Sr2Mg15Ag2 (R-3m, #166) by DFT-r2SCAN => E above hull 61 meV per atom, atomisation energy per atom 1.88 eV/atom, D(E_F) 0.46 per eV per atom, bare electronic specific heat coefficient γ 20.7 mJ/(mol K²), ρ_calc 2.67 g/cm3
Ca2YTe3 (Immm, #71) by r²SCAN+rVV10 => E above hull 29 meV per atom, atomisation energy per atom 4.50 eV/atom, D(E_F) 0.35 per eV per atom, bare electronic specific heat coefficient γ 4.92 mJ/(mol K²), ρ_calc 5.00 g/cm3, formation enthalpy with spin-orbit coupling -1.773 eV/atom
Ag3Au3Al2 (P-62m) by DFT-r2SCAN => E above hull 6 meV per atom, atomisation energy per atom 3.49 eV/atom, D(E_F) 0.23 per eV per atom, bare electronic specific heat coefficient γ 4.40 mJ/(mol K²), ρ_calc 11.91 g/cm3, formation enthalpy with spin-orbit coupling -0.242 eV/atom
ScMg3Ag4 (P4/mmm, #123) by DFT-r2SCAN => E above hull 20 meV per atom, atomisation energy per atom 2.80 eV/atom, D(E_F) 0.43 per eV per atom, bare electronic specific heat coefficient γ 8.08 mJ/(mol K²), ρ_calc 6.14 g/cm3